| Compound | Symmetry | Case | Functional | Result |
|---|---|---|---|---|
| HfTiO4 | P-1 | F on O's site, site 2i at 0.22 0.08 0.88 | HSE | zero phonon line (hole capture at charge 0) 3.69 eV; relaxation energy (hole capture at charge 0) 0.94 eV; mean phonon energy (hole capture at charge 0) 79 meV; lower bound on the Huang Rhys factor (hole capture at charge 0) 11.9; classical barrier to nonradiative capture (hole capture at charge 0) 2.00 eV; emission peak if radiative (hole capture at charge 0) 2.74 eV |
| monoclinic Ag3TeSe2 | No. 11 | - | r2SCAN+rVV10 | states at the Fermi level per eV per atom of its element (Ag 4d) 0.15; states at the Fermi level per eV per atom of its element (Te 5s) 0.012; states at the Fermi level per eV per atom of its element (Te 5p) 0.53; states at the Fermi level per eV per atom of its element (Se 4p) 0.53 |